Calculated properties

Crystal & Symmetry & Functional & Result \\
\hline
GdMgPt & P-62m & r2SCAN & unit cell volume (Z = 3) 194.3 Å³ \\
AlScGaInO6 & Cm & PET-MAD-S 1.6 (machine-learned potential) & unit cell volume 235.4 Å³; number of atoms in the cell 20 \\
V2Ti & I4/mmm & r2SCAN+SOC & unit cell volume 87.58 Å³; number of formula units Z 2 \\
Cs4Cu2PBi & Amm2 & HSE06 & unit cell volume (Z = 2) 612.2 Å³; volume per atom 38.26 Å³ \\